First-principles data

Crystal & Symmetry & Case & Method & Result \\
\hline
Ti2Si & P-62m & (11-21) surface & r2SCAN & surface energy γ 2.16 J/m2 \\
K2AlH5 & P4/mmm & - & HSE06 & a 5.849 Å; cell parameter along the c axis 3.629 Å; mass density 1.474 g/cc; ⟨d_NN⟩ 2.003 Å \\